Computed values

DFT-HSE06 predicts that K₅O₂Br [Cmcm, #63] has a calculated E_g of 2.05 eV. r2SCAN+rVV10 predicts that ThBa₂S₄ [Pbam, #55] has a bulk elastic modulus of 50 GPa. DFT-r2SCAN gives beta-GeSe2 [P21/c] an E_g (r2SCAN, no SOC) of 1.87 eV. When GeSe2 (P21/c) is measured, the band gap is 2.5 eV (crystalline). DFT-PBEsol predicts that Al₂SSe₂ [Cc, #9] has a bulk elastic modulus of 31 GPa.